First-principles data

Rh9IrZn2 in P4/mmm
functional: r2SCAN
volume: 14 Å³ per atom

Cd2PdBr8 in C2/m
functional: r2SCAN+rVV10
volume: 30 Å³ per atom

Mo2Al in P-3m1
functional: MS2
volume: 15 Å³ per atom

CaPd2Bi in Fm-3m
functional: r2SCAN
volume: 20 Å³ per atom

CaV2O6 in C2/m, uniaxial [010] strain of -1%
functional: HSE06
volume: 15 Å³ per atom

Cr4AsP in P4/nmm, 2:2 superlattice
functional: PET-OMat-S (machine-learned potential)
remark: not the ground state
volume: 15 Å³ per atom

Cu2Al2SeS3 in C2
functional: PET-OMAD-S (machine-learned potential)
volume: 19 Å³ per atom

BaV2As2O11 in R-3m
functional: MACE-MPA-0 (machine-learned potential)
volume: 15 Å³ per atom